Computed values

When Sn2CoMg (space group Cmcm) is calculated with DFT-r2SCAN, the elastic tensor component C11 is 126 GPa, the elastic tensor component C12 is 58.3 GPa, the elastic tensor component C13 is 74.0 GPa, the elastic tensor component C22 is 152 GPa, the elastic tensor component C23 is 56.5 GPa and the elastic tensor component C33 is 137 GPa.
When Cu2Ca2O5 (space group Pna2_1) is calculated with DFT-r2SCAN, the shear modulus is 37.2 GPa, the Young's modulus is 94.9 GPa, the Poisson coefficient is 0.27, the mass per unit volume is 4.12 g cm⁻³, the inverse volume compressibility is 64.9 GPa and the AU is 1.1.
We ran r2SCAN+U on Ti7Cl16 (space group P21/c) and found that its shear modulus is 10.5 GPa, its Young's modulus is 25.5 GPa, its Poisson coefficient is 0.21, its mass per unit volume is 2.68 g cm⁻³, its inverse volume compressibility is 14.5 GPa and its AU is 0.49. In experiments on Ti7Cl16 (orthorhombic, Pnnm), the density is 2.96 g/cm³ (single crystal).
We ran DFT-r2SCAN on Pa2CdO6 (space group Immm) and found that its ΔHf is -3.33 eV per atom.